1. GeMn<sub>2</sub>Te<sub>4</sub> (P-4m2, no. 115): r2SCAN+rVV10 bulk modulus 22 GPa
2. Li<sub>3</sub>O<sub>4</sub>P (I-42m, no. 121): HSE06 bulk modulus 78 GPa
3. La2Pd3AuGa4 (P-4m2): r2SCAN bulk modulus 106 GPa
4. β-AlNaO<sub>2</sub>: r2SCAN bulk modulus 88 GPa
5. Co<sub>2</sub>GaNb<sub>2</sub> (P4/mbm, no. 127): MACE-MPA-0 (machine-learned potential) bulk modulus 198 GPa
6. CuTh<sub>2</sub> (I4/mcm, no. 140): r2SCAN+rVV10 bulk modulus 79 GPa
7. Al<sub>4</sub>As<sub>6</sub>BGa (P3m1, no. 156): GFN1-xTB (tight binding) bulk modulus 75 GPa
8. CaMg2Au2In2 (R-3m): r2SCAN bulk modulus 53 GPa
9. Al<sub>2</sub>FeHg<sub>2</sub>Mn<sub>3</sub> (Fmmm, no. 69), same cell size and shape as Mn<sub>3</sub>FeZn<sub>2</sub>Al<sub>2</sub>: r2SCAN bulk modulus 201 GPa
10. GeMgN<sub>4</sub>Y<sub>2</sub> (I-42m, no. 121): PET-OMat-S (machine-learned potential) bulk modulus 112 GPa
11. NbS<sub>4</sub>Sc (C2/m, no. 12): r2SCAN+rVV10 bulk modulus 38 GPa
12. Au<sub>4</sub>Mg<sub>2</sub>Rh (I4/mmm, no. 139): r2SCAN bulk modulus 121 GPa